Crystal; Space group; Functional; Result
hexagonal Ti3Zr3Ge2P; P-62m, no. 189; r2SCAN+SOC; "unit-cell volume 157.7 Å³; number of atoms in the cell 9"
sulvanite-type Cu3TaS4; P-43m; r²SCAN; "unit-cell volume 165.9 Å³; number of formula units Z 1; volume per atom 20.74 Å³"
orthorhombic Hg3ZnS4; Amm2, no. 38; LDA; "unit-cell volume 366.7 Å³; number of formula units Z 2"
Mg2HgZn3Te6; P3m1; r²SCAN; "unit-cell volume (12 atoms) 376.5 Å³; volume per atom 31.38 Å³"
CoNi2Si6; Immm; PET-OMat-S (machine-learned potential); unit-cell volume (18 atoms) 234.8 Å³
rhombohedral Cd2Ti5C3; R-3m, no. 166; GGA-PBEsol; unit-cell volume (hexagonal axes, 30 atoms) 408.9 Å³
orthorhombic Al4PtCa; Cmcm, no. 63; r2SCAN+SOC; "unit-cell volume 448.6 Å³; number of atoms in the cell 24"
trigonal AlCo3Mn5Nb3; P3m1, no. 156; r²SCAN; "unit-cell volume 149.0 Å³; number of atoms in the cell 12"
tetragonal PdCs2I6; I4/mmm, no. 139; GGA-PBE; unit-cell volume (18 atoms) 796.3 Å³
cubic C; Fd-3m, no. 227; GGA-PBEsol; "unit-cell volume 44.78 Å³; number of atoms in the cell 8; volume per atom 5.598 Å³"
spinel Al2HgS4; -; r²SCAN; unit-cell volume (Z = 8) 1098 Å³
TiMoSb; I4mm; vdW-DF3-opt2; "unit-cell volume 104.0 Å³; number of formula units Z 2"
orthorhombic VAgF7; Cmcm, no. 63; r2SCAN+U; "unit-cell volume 520.2 Å³; number of atoms in the cell 36"
La3Rh2Pt; R-3; r²SCAN; unit-cell volume (hexagonal axes, Z = 6) 915.5 Å³
cubic BiSrNa; F-43m, no. 216; TM; "unit-cell volume 457.0 Å³; number of formula units Z 4; volume per atom 38.08 Å³"
tetragonal Au2Mg2Ba; I4/mmm, no. 139; HSE12s; unit-cell volume (Z = 2) 257.6 Å³
tetragonal VRbTeO6; P41, no. 76; r²SCAN; "unit-cell volume 503.3 Å³; number of formula units Z 4"
trigonal ZnCd2SSe2; P3m1, no. 156; r2SCAN+rVV10+SOC; "unit-cell volume 302.5 Å³; number of formula units Z 2; volume per atom 25.21 Å³"
hexagonal InNiTh; P-62m, no. 189; PET-OMat-S (machine-learned potential); "unit-cell volume (9 atoms) 195.2 Å³; volume per atom 21.69 Å³"
Hf2CO; R-3m; GGA-PBE; "unit-cell volume (hexagonal axes, Z = 3) 148.3 Å³; volume per atom 12.36 Å³"
orthorhombic CoIr2Ta; Ama2, no. 40; GGA-PBEsol; "unit-cell volume 220.4 Å³; number of formula units Z 4; volume per atom 13.78 Å³"
orthorhombic Ga2Ge; Pmna, no. 53; r²SCAN; unit-cell volume (12 atoms) 246.1 Å³
YZr4N5; Immm; r²SCAN; unit-cell volume (20 atoms) 249.6 Å³
tetragonal In2GeSe; I-42d, no. 122; r2SCAN+rVV10; "unit-cell volume (Z = 4) 466.9 Å³; volume per atom 29.18 Å³"